Calculated properties

r²SCAN+U shifted to the HSE06 gap gives triclinic KNiH9C2O10 (P-1) a static refractive index n(0) of 1.55, an optical dielectric constant of 2.41, a refractive index n (λ = 589 nm) of 1.56, a zero-frequency electronic birefringence Δn(0) of 0.143, a birefringence at a wavelength of 589 nm of 0.149 and a V_d of 71.
r²SCAN shifted to the HSE06 gap predicts that RuSbO4 (I41md) has a static refractive index n(0) of 2.62, an optical dielectric constant of 6.87, a refractive index n (λ = 589 nm) of 2.93, a zero-frequency electronic birefringence Δn(0) of 0.117, a birefringence at a wavelength of 589 nm of 0.216 and a direct optical absorption onset E_onset at 1 μm⁻¹ of 1.93 eV.
r²SCAN+rVV10 shifted to the HSE06 gap predicts that rhombohedral RbCmSe2 (R-3m) has a static refractive index n(0) of 2.33, an optical dielectric constant of 5.42, a refractive index n (λ = 589 nm) of 2.50, a zero-frequency electronic birefringence Δn(0) of 0.154, a birefringence at a wavelength of 589 nm of 0.236 and a V_d of 8.7.
r²SCAN+rVV10 shifted to the HSE06 gap predicts that rhombohedral Tl4Pm3HoS8 (thallium promethium holmium sulfide) (R-3m) has a static refractive index n(0) of 2.59, an optical dielectric constant of 6.69, a refractive index n (λ = 589 nm) of 2.77, a zero-frequency electronic birefringence Δn(0) of 0.049, a birefringence at a wavelength of 589 nm of 0.064 and a direct optical absorption onset E_onset at 1 μm⁻¹ of 3.03 eV.
r²SCAN+U shifted to the HSE06 gap predicts that cubic Rb2NaMoF6 (rubidium sodium molybdenum fluoride) (Fm-3m) has a static refractive index n(0) of 1.52, an optical dielectric constant of 2.31, a refractive index n (λ = 589 nm) of 1.53, a V_d of 71, a direct optical absorption onset E_onset at 1 μm⁻¹ of 7.89 eV and a calculated onset energy in excess of the band gap E_g of 3.40 eV.
r²SCAN+rVV10 shifted to the HSE06 gap predicts that cubic Cs4SnGe3Cl12 (Im-3m) has a static refractive index n(0) of 2.33, an optical dielectric constant of 5.45, a refractive index n (λ = 589 nm) of 2.52, a direct optical absorption onset E_onset at 1 μm⁻¹ of 1.21 eV, a calculated onset energy in excess of the band gap E_g of 0.03 eV and a direct optical absorption onset E_onset at 10 μm⁻¹ of 2.29 eV.
r²SCAN+rVV10 shifted to the HSE06 gap predicts that KLaSe2 (R-3m) has a static refractive index n(0) of 2.24, an optical dielectric constant of 5.01, a refractive index n (λ = 589 nm) of 2.38, a zero-frequency electronic birefringence Δn(0) of 0.129, a birefringence at a wavelength of 589 nm of 0.169 and a V_d of 11.
r²SCAN+rVV10 shifted to the HSE06 gap predicts that monoclinic Zn3PI2Br (Pm) has a static refractive index n(0) of 2.28, an optical dielectric constant of 5.21, a refractive index n (λ = 589 nm) of 2.40, a zero-frequency electronic birefringence Δn(0) of 0.041, a birefringence at a wavelength of 589 nm of 0.042 and a V_d of 14.